crystal, symmetry, method, result
rhombohedral Na2UI6, R-3, r2SCAN+rVV10, me* 25.00 mₑ
tetragonal Sr2Pd3AuAs4, P-4m2, DFT (r2SCAN), 4d-projected local density of states at the Fermi level per eV per strontium atom 0.21; 4d-projected local density of states at the Fermi level per eV per palladium atom 0.27; 5d-projected local density of states at the Fermi level per eV per gold atom 0.14; 4s-projected local density of states at the Fermi level per eV per arsenic atom 0.036; 4p-projected local density of states at the Fermi level per eV per arsenic atom 0.40
rhombohedral RbCmPo2, R-3m, r2SCAN+rVV10, Cm spin moment magnitude (with SOC) 6.73 Bohr magnetons
trigonal Ag2GeTeO6, P-31c, DFT (r2SCAN), Ag 4d electron count per atom (filled states) 9.9; barycentre of the filled part of the Ag 4d band referenced to the valence band edge Ev -1.54 eV; Ge 4s electron count per atom (filled states) 0.6; barycentre of the filled part of the Ge 4s band referenced to the valence band edge Ev -8.55 eV; Ge 4p electron count per atom (filled states) 0.9; barycentre of the filled part of the Ge 4p band referenced to the valence band edge Ev -5.61 eV
YRh2Si4, Pnma, DFT (r2SCAN), average atomic basin volume of yttrium from Bader analysis 13.8 Å³; average atomic basin volume of rhodium from Bader analysis 19.1 Å³; average atomic basin volume of silicon from Bader analysis 14.1 Å³
La2FeAl3, P63/mmc, DFT (r2SCAN), Drude plasma frequency 2.17 eV; root mean square (RMS) electron velocity on the Fermi surface 2.37 ×10⁵ m/s; electrical resistivity times electron MFP 28.0 ×10⁻¹⁶ Ω m²
rhombohedral FrAmPo2, R-3m, hybrid DFT (HSE06), computed electronic band gap 0.00 eV
rhombohedral Li3TlCl6, R3, DFT (r2SCAN), energy above hull (E_hull) 11 meV/atom; E_coh 3.04 eV/atom; D_calc 3.42 g/cm^3; DFT+SOC formation energy -1.573 eV/atom